Calculated properties

At the r2SCAN level, TlTa₃O₆(SeO₃)₂ (space group P3̄m1) shows an average Bader volume per Tl atom of 31.6 Å3, an average Bader volume per Ta atom of 9.1 Å3, an average Bader volume per Se atom of 14.6 Å3 and an average Bader volume per O atom of 15.3 Å3.
According to r2SCAN, BaIn (space group Cmmm) has an average Bader volume per Ba atom of 31.3 Å3 and an average Bader volume per In atom of 44.2 Å3.